Calculated properties

| Crystal | Symmetry | System | Theory | Result |
|---|---|---|---|---|
| CdSiSb2 | I-42d | 121Sb Mössbauer spectrum | r²SCAN+rVV10 | Sb Mössbauer shift δ (w.r.t. InSb) 0.42 mm/s; Sb Mössbauer quadrupole coupling constant e²qQ 10.34 mm/s; EFG tensor eigenvalue Vzz for Sb -23.6 ×10²¹ V/m²; asymmetry parameter of the electric field gradient at Sb 0.73 |
| Cu3SbTe4 | Pmn21 | 121Sb Mössbauer spectrum | r²SCAN+rVV10 | Sb Mössbauer shift δ (w.r.t. InSb) -2.47 mm/s; Sb Mössbauer quadrupole coupling constant e²qQ 0.43 mm/s; EFG tensor eigenvalue Vzz for Sb -0.98 ×10²¹ V/m²; asymmetry parameter of the electric field gradient at Sb 0.34 |
| orthorhombic AgPtSbS3 | P212121, no. 19 | 121Sb Mössbauer spectrum | r²SCAN | Sb Mössbauer shift δ (w.r.t. InSb) -5.08 mm/s; Sb Mössbauer quadrupole coupling constant e²qQ 12.11 mm/s; EFG tensor eigenvalue Vzz for Sb -27.6 ×10²¹ V/m²; asymmetry parameter of the electric field gradient at Sb 0.52 |
| Sr2Zr2Sb2OF2 | I4/mmm | 121Sb Mössbauer spectrum | r²SCAN | Sb Mössbauer shift δ (w.r.t. InSb) 1.28 mm/s; Sb Mössbauer quadrupole coupling constant e²qQ 2.40 mm/s; EFG tensor eigenvalue Vzz for Sb -5.48 ×10²¹ V/m²; asymmetry parameter of the electric field gradient at Sb 0.24 |
| tetragonal Sc5AlSb2 | I4/mcm, no. 140 | 121Sb Mössbauer spectrum | r²SCAN | Sb Mössbauer shift δ (w.r.t. InSb) 1.82 mm/s; Sb Mössbauer quadrupole coupling constant e²qQ 4.94 mm/s; EFG tensor eigenvalue Vzz for Sb -11.3 ×10²¹ V/m²; asymmetry parameter of the electric field gradient at Sb 0.87 |
| CaLaSb | I4/mmm | 121Sb Mössbauer spectrum | r²SCAN+rVV10 | Sb Mössbauer shift δ (w.r.t. InSb) 1.59 mm/s |
| hexagonal Ti10Sn3Sb3 | P-62m, no. 189 | 121Sb Mössbauer spectrum | r²SCAN | Sb Mössbauer shift δ (w.r.t. InSb) 2.08 mm/s; Sb Mössbauer quadrupole coupling constant e²qQ 5.58 mm/s; EFG tensor eigenvalue Vzz for Sb -12.7 ×10²¹ V/m²; asymmetry parameter of the electric field gradient at Sb 0.48 |
| monoclinic Ba2USbSe6 | P21/c, no. 14 | 121Sb Mössbauer spectrum | r²SCAN+rVV10 | Sb Mössbauer shift δ (w.r.t. InSb) -7.40 mm/s; Sb Mössbauer quadrupole coupling constant e²qQ -0.79 mm/s; EFG tensor eigenvalue Vzz for Sb 1.80 ×10²¹ V/m²; asymmetry parameter of the electric field gradient at Sb 0.83 |
| trigonal HgSb2I6 | P-31m, no. 162 | 121Sb Mössbauer spectrum | r²SCAN+rVV10 | Sb Mössbauer shift δ (w.r.t. InSb) -8.36 mm/s; Sb Mössbauer quadrupole coupling constant e²qQ -0.26 mm/s; EFG tensor eigenvalue Vzz for Sb 0.59 ×10²¹ V/m²; asymmetry parameter of the electric field gradient at Sb 0.04 |
| orthorhombic CuPdSbS3 | P212121, no. 19 | 121Sb Mössbauer spectrum | r²SCAN | Sb Mössbauer shift δ (w.r.t. InSb) -4.94 mm/s; Sb Mössbauer quadrupole coupling constant e²qQ 10.41 mm/s; EFG tensor eigenvalue Vzz for Sb -23.8 ×10²¹ V/m²; asymmetry parameter of the electric field gradient at Sb 0.34 |
| orthorhombic RbWSbO6 | Ima2, no. 46 | 121Sb Mössbauer spectrum | r²SCAN | Sb Mössbauer shift δ (w.r.t. InSb) 8.84 mm/s; Sb Mössbauer quadrupole coupling constant e²qQ 2.67 mm/s; EFG tensor eigenvalue Vzz for Sb -6.09 ×10²¹ V/m²; asymmetry parameter of the electric field gradient at Sb 0.31 |
| orthorhombic BiCr2SbO8 | Cmmm, no. 65 | 121Sb Mössbauer spectrum | r²SCAN | Sb Mössbauer shift δ (w.r.t. InSb) 8.01 mm/s; Sb Mössbauer quadrupole coupling constant e²qQ 2.75 mm/s; EFG tensor eigenvalue Vzz for Sb -6.28 ×10²¹ V/m²; asymmetry parameter of the electric field gradient at Sb 0.93 |
| trigonal CoSbAsO6 | P-31c, no. 163 | 121Sb Mössbauer spectrum | r²SCAN | Sb Mössbauer shift δ (w.r.t. InSb) 7.83 mm/s; Sb Mössbauer quadrupole coupling constant e²qQ -3.15 mm/s; EFG tensor eigenvalue Vzz for Sb 7.19 ×10²¹ V/m²; asymmetry parameter of the electric field gradient at Sb 0.00 |
| monoclinic Na3Mg2SbO6 | C2/m, no. 12 | 121Sb Mössbauer spectrum | r²SCAN | Sb Mössbauer shift δ (w.r.t. InSb) 7.78 mm/s; Sb Mössbauer quadrupole coupling constant e²qQ -1.30 mm/s; EFG tensor eigenvalue Vzz for Sb 2.96 ×10²¹ V/m²; asymmetry parameter of the electric field gradient at Sb 0.35 |
| PtAgSb | F-43m | 121Sb Mössbauer spectrum | r²SCAN | Sb Mössbauer shift δ (w.r.t. InSb) -0.12 mm/s; Sb Mössbauer quadrupole coupling constant e²qQ 0.00 mm/s |
| tetragonal BaPd2Sb2 | I4/mmm, no. 139 | 121Sb Mössbauer spectrum | r²SCAN+rVV10 | Sb Mössbauer shift δ (w.r.t. InSb) 0.55 mm/s; Sb Mössbauer quadrupole coupling constant e²qQ -9.45 mm/s; EFG tensor eigenvalue Vzz for Sb 21.5 ×10²¹ V/m²; asymmetry parameter of the electric field gradient at Sb 0.00 |